| Formula | Symmetry | Functional | Remark | Result |
|---|---|---|---|---|
| CaNiGe2O6 | C2/c | DFT (r2SCAN) | - | net moment 0.00 μB/formula unit |
| LiMgIn4 | I4/mcm | DFT (r2SCAN) | - | net moment per formula unit 0.00 μB |
| tetragonal chromium manganese zinc carbide (Cr3Mn3Zn2C2) | P-4m2 | DFT-PBE | another spin order may be lower | net magnetic moment 10.93 μB per formula unit |
| BaCaNiF7 | P21/c | r2SCAN+U | - | net magnetisation 0.00 μB per formula unit |
| tetragonal ThPb intermetallic | I4_1/amd | DFT (r2SCAN) | - | total magnetic moment per formula unit 0.00 μB |
| hexagonal scandium manganese gallium germanide (Sc3MnGa3Ge2) | P-62m | DFT (r2SCAN) | - | total magnetic moment 0.00 μB per formula unit |
| tetragonal magnesium bismuth telluride (Mg5Bi2Te2) | P-4m2 | r2SCAN+rVV10 | - | net magnetic moment 0.00 μB/formula unit |
| TiCrAl6 | P4/mmm | TM | - | net magnetisation 1.94 μB per formula unit |
| orthorhombic lithium gadolinium oxide (LiGdO2) | Pnma | hybrid DFT (HSE06) | - | total magnetic moment 0.00 μB per formula unit |
| orthorhombic lanthanum zinc oxide (La3ZnO6) | Cmc2_1 | DFT (r2SCAN) | - | magnetic moment 1.0 μB/formula unit |
| tetragonal TiRhCoTl intermetallic | I-4m2 | OFR2 | - | magnetic moment per formula unit 0.00 μB |
| rhombohedral zinc manganese oxide (Zn3Mn5O8) | R-3m | r2SCAN+U | - | net moment 5.00 μB/formula unit |
| Li2RuCuAs2 | P4/nmm | r2SCAN+rVV10 | - | total spin moment per formula unit 0.00 μB |
| orthorhombic SrIrFe intermetallic | Imma | DFT (LDA) | another spin order may be lower | total spin moment 2.68 μB per formula unit |
| rhombohedral Sc3Rh4Al intermetallic | R-3m | DFT (r2SCAN) | - | net magnetic moment 0.00 μB per formula unit |
| La2Ni2In | P4/mbm | DFT (r2SCAN) | - | net magnetic moment 0.00 μB/formula unit |
| strontium chromium rhenium oxide double perovskite | I4/m | r2SCAN+rVV10 | - | magnetic moment per formula unit 1.0 μB |
| tetragonal CdMnSn intermetallic | P4/nmm | HSEsol | not the ground state | magnetic moment 0.00 μB/formula unit |
| rhombohedral CrThGeO7 | R3m | DFT (r2SCAN) | - | total spin moment 0.00 μB per formula unit |
| tetragonal SrGdBi intermetallic | I4/mmm | r2SCAN+rVV10 | - | net moment per formula unit 8.2 μB |
| monoclinic iron gold carbide (Fe2AuC) | C2/m | r2SCAN+rVV10 | another spin order may be lower | total magnetic moment per formula unit 3.71 μ_B |
| monoclinic potassium lithium protactinium selenide (KLiPaSe3) | P2_1/m | r2SCAN+rVV10 | - | magnetic moment 0.00 μB/formula unit |
| Nb5Si2As | I4/mcm | DFT (r2SCAN) | - | net magnetisation 0.00 μB per formula unit |
| hexagonal zirconium molybdenum sulfide (ZrMo31S64) | P-6m2 | r2SCAN+rVV10 | - | net magnetic moment 0.00 μB per formula unit |
| orthorhombic Sc2Zn3Al3 intermetallic | Pmmm | r2SCAN+rVV10 | - | total spin moment 0.00 μB per formula unit |
| trigonal Sr7PbAl16Si16O64 | P-3 | DFT (r2SCAN) | - | total spin moment per formula unit 0.00 μB |
| hexagonal tungsten manganese silicide (W2Mn3Si) | P6_3/mmc | DFT (r2SCAN) | - | magnetic moment 0.00 μB/formula unit |
| monoclinic Na2GeSe3 | P2_1/c | hybrid DFT (HSE06) | - | total spin moment 0.00 μB/formula unit |
| orthorhombic Cs3LiSn4 intermetallic | Pmmn | DFT-PBE | - | magnetic moment 0.00 μB/formula unit |
| trigonal hafnium chromium nitride (Hf2CrN3) | P-3m1 | DFT-PBE | another spin order may be lower | magnetic moment 2.12 μB/formula unit |
| Mn2SnSi | Cmmm | DFT-PBEsol | another spin order may be lower | magnetic moment 2.11 μB/formula unit |
| orthorhombic titanium zirconium ruthenium oxide (Ti2ZrRuO8) | Immm | DFT (r2SCAN) | another spin order may be lower | net magnetisation 2.00 μB per formula unit |